Compound; Space group; System; Functional; Result; experimental value
V4Ru5Pd; P4/mmm; -; r²SCAN; "formation energy relative to the convex hull 67 meV/atom; energy of cohesion 5.66 eV atom⁻¹; total density of states (TDOS) at EF 0.81 per eV per atom; Sommerfeld parameter γ from the bare DOS at EF 19.0 mJ/(mol K²); ρ 9.90 g/cm³"; -
orthorhombic gadolinium indate (GdInO3); -; -; r²SCAN; "vibrational entropy at 50 K 11.0 J/(mol K); vibrational entropy at 100 K 35.0 J/(mol K); vibrational entropy at 200 K 81.5 J/(mol K); vibrational entropy at 298 K 119.0 J/(mol K); vibrational entropy at 600 K 197.0 J/(mol K); vibrational entropy at 1000 K 258.5 J/(mol K)"; -
t-zirconia (ZrO2); -; 20 GPa; GGA-PBEsol; S(298.15 K) 46.11 J/(mol K); ZrO2 (phase not stated) at ambient pressure: standard entropy 12.03 cal/(mol K) (298 K)
tetragonal Ga3NbHf4; I4/mmm; -; PBEsol+DMFT; electronic specific heat coefficient 5.944 mJ/(mol K²); -